DFT-r2SCAN gives Ba2InGa4Ge3 (P-4m2) a field gradient Vzz (Ba) of 1.06 ×10²¹ V/m², a field gradient's asymmetry (Ba) of 0.34, a quadrupole coupling size (Ba) of 6.02 MHz, a highest NQR line (Ba) of 3.07 MHz, a field gradient Vzz (In) of -9.53 ×10²¹ V/m² and a field gradient's asymmetry (In) of 0.00.
r²SCAN+rVV10 gives C7H10ClN3O3S (P-1) a field gradient Vzz (S) of -0.63 ×10²¹ V/m², a field gradient's asymmetry (S) of 0.73, a quadrupole coupling size (S) of 1.06 MHz, a highest NQR line (S) of 0.575 MHz, a field gradient Vzz (Cl) of 35.8 ×10²¹ V/m² and a field gradient's asymmetry (Cl) of 0.17.
DFT-r2SCAN predicts that L12 Pd₃Pt has a field gradient Vzz (Pd) of -1.29 ×10²¹ V/m², a field gradient's asymmetry (Pd) of 0.00, a quadrupole coupling size (Pd) of 20.6 MHz, a highest NQR line (Pd) of 6.18 MHz and a field gradient Vzz (Pt) of 0.00 ×10²¹ V/m².
r²SCAN+U gives Co₃O₅F (No. 10) a field gradient Vzz (F) of -13.9 ×10²¹ V/m² and a field gradient's asymmetry (F) of 0.48.